Computed values

Na3NpO4(OH)2·6H2O (space group C2/c) by r2SCAN shifted to the HSE06 gap + SOC → refractive index at long wavelengths 1.63, electronic permittivity 2.65, refractive index at 589 nm 1.66, birefringence at long wavelengths 0.129, birefringence at 589 nm 0.143, Abbe number 31
Na<sub>4</sub>Dy<sub>3</sub>PuS<sub>8</sub> (space group R-3m, rhombohedral) by r2SCAN (remark: 4f levels left out) → calculated band gap with spin-orbit coupling 0.82 eV